DFT results

Within LDA, MgGeO3 (space group P21/m, No. 11) (+3.6% biaxial strain in the (001) plane, other dimensions held) (remark: doubtful: the cell isn't fully relaxed) is found to have an average in-plane normal stress (+ tensile, − compressive) of 9.750 GPa.